With r2SCAN+rVV10, we obtain for CrCu₂Rb₂Te₄ (C2/m) a distance between the nearest copper and tellurium atoms of 2.60 angstrom, a distance between the nearest chromium and tellurium atoms of 2.77 angstrom and a distance between the nearest rubidium and tellurium atoms of 3.59 angstrom.
Calculations on Sn₃Sc₂Y₃ (P6₃/mcm) with DFT-r2SCAN yield a saturation magnetisation μ_0M_s of 0.040 T and a spin polarization P at the Fermi energy of 18 %.
Calculations on weberite-type InNiNa₂F₇ (Pnma) with r2SCAN+U yield an average electron effective mass of 0.60 m₀.
With DFT-r2SCAN, we obtain for GaCsH₄ (Pnma) a cesium electric field gradient (V_zz) of -2.01 ×10²¹ V/m², a η_Q(Cs) of 0.03, a magnitude of e²qQ/h at the Cs site of 0.167 MHz, a highest-frequency Cs NQR line of 0.036 MHz, a gallium electric field gradient (V_zz) of -1.54 ×10²¹ V/m² and a η_Q(Ga) of 0.28.
Calculations on NdS₂ (P2₁/c) with DFT-HSE06 yield an ion-clamped dielectric constant of 7.54, a RI of 2.75, a refractive index anisotropy (Δn) of 0.279, a below-bandgap Fresnel reflectance of 0.217 and an electronic polarizability volume of 10.9 Å³ per formula unit.
With DFT-r2SCAN, we obtain for ZrIr₂Si (Cmcm) a distance between the nearest iridium and silicon atoms of 2.43 angstrom and a distance between the nearest zirconium and silicon atoms of 2.73 angstrom.
Calculations on NiFeB₂ (P2₁/m) (double counting: fixed, bands: r2scan, kelvin: 600, wavelength: 5000) with r2SCAN+DMFT at 600 K with a fixed double counting yield an E_g from paramagnetic DMFT optics of 0.0 eV, a DMFT reflectance at 5000 nm of 79 %, an α(5000 nm) from DMFT of 20.6 per μm, a DMFT optical conductivity integrated up to 0.5 eV, normalized to the band-structure value of 98 %, a solar absorptance α_s of a planar surface (DMFT) of 45 % and a daylight transmittance of a 10 nm film of the metal from dynamical mean-field theory of 26 %.
With DFT-r2SCAN, we obtain for YRu2BC (Cmcm) an occupied C 2p band centre relative to E_F of -4.39 eV.
With SCAN, we obtain for monoclinic Cu₂GeS₃ (Cc) a bulk modulus B_0 of 84 GPa.
Calculations on Mn₂Mo₃ (P4/mmm) with DFT-PBEsol yield a net spin moment of 0.31 μ_B/atom.
Calculations on AuPdTa₆ (Pm3̄) with DFT-r2SCAN yield an unscreened plasma frequency of 3.78 eV, a Fermi velocity v_F (rms) of 2.46 ×10⁵ m/s and a ρλ of 10.1 ×10⁻¹⁶ Ω m².
Calculations on AlNi₅B₂ (Immm) with DFT-r2SCAN yield a Ni 3d orbital occupancy per atom of 8.8, an occupied Ni 3d band centre relative to E_F of -2.54 eV, an Al 3p orbital occupancy per atom of 2.3, an occupied Al 3p band centre relative to E_F of -4.20 eV, a B 2p orbital occupancy per atom of 2.7 and an occupied B 2p band centre relative to E_F of -4.82 eV.
Calculations on Ga₄MgSc (Immm) with DFT-r2SCAN yield a magnitude of e²qQ/h at the Mg site of 7.20 MHz, a highest-frequency Mg NQR line of 2.12 MHz, a gallium electric field gradient (V_zz) of 4.23 ×10²¹ V/m², a η_Q(Ga) of 0.23, a magnitude of e²qQ/h at the Ga site of 17.5 MHz and a highest-frequency Ga NQR line of 8.82 MHz.
Calculations on BaMn₂P₂O₈ (C2) with r2SCAN+U yield a Ba 5p orbital occupancy per atom of 6.0, a normalized first moment of the occupied Ba 5p projected density of states about the VBM of -11.57 eV, a Mn 3d orbital occupancy per atom of 5.2, a normalized first moment of the occupied Mn 3d projected density of states about the VBM of -2.28 eV, a P 3p orbital occupancy per atom of 1.0 and a normalized first moment of the occupied P 3p projected density of states about the VBM of -6.18 eV.
Calculations on AlGa₂Nb (I4̄m2) with DFT-r2SCAN (remark: metallic, and in good metals electrons carry most of the heat) yield a Wiedemann–Franz electronic thermal conductivity at 300 K of 34 W/(m·K), a ratio of bulk modulus to shear modulus of 1.30, a longitudinal acoustic velocity of 6.39 km/s, a shear sound velocity of 3.94 km/s, an average acoustic velocity of 4.34 km/s, a Debye temperature of 517 K and a glass limit of κ_lat of 1.3 W/(m·K).
Calculations on a complex of lanthanum replacing hafnium and yttrium replacing hafnium (LaHf–YHf) in monoclinic HfO₂ with PBE0 yield a pairing energy (isolated defects minus complex) for La_Hf⁻ + Y_Hf⁻ ⇌ (La_Hf–Y_Hf)²⁻ of -0.15 eV.
Calculations on Mo₃Ta₅ (P4/mmm) with DFT-r2SCAN yield a bulk modulus B_0 of 227 GPa.
Calculations on MgPbLi₂Cl₆ (R3) with DFT-HSE06 yield a computed smallest direct gap of 5.20 eV, a computed energy gap including spin-orbit interaction of 4.54 eV and a computed lowest direct energy gap with spin–orbit effects of 4.56 eV.
Calculations on LaRhAl4Si2 (P4/mmm) with DFT-r2SCAN yield an electrical resistivity at 300 K of 34.0 μΩ cm.
Calculations on AlHg₂KS₄ (I222) with r2SCAN+D3(BJ)+SOC yield an average electron effective mass of 0.29 m₀.
With DFT-r2SCAN, we obtain for Pd₈GeBi₂ (Immm) a formation energy from the elements of -0.27 eV/atom.
With DFT-HSE06, we obtain for KCO₂H (Cmcm) (-1% isotropic strain within the (100) plane) a computed lowest direct band-gap energy E_dir of 6.226 eV, a median ħω of optical transitions of 14.78 eV, a strain energy of 0.503 meV per atom and an average in-plane stress (tensile positive) of -0.358 GPa.
With r2SCAN+rVV10, we obtain for CsSbSe₂ (P2₁/c) an average electron effective mass of 0.45 m₀.
In the lab, SrAl12O19 (P63/mmc) shows a band gap of 7.6 eV (magnetoplumbite, approximate). Calculations on SrAl12O19 (P63/mmc) with DD-r2SCANH with spin-orbit coupling yield a computed bandgap of 8.50 eV.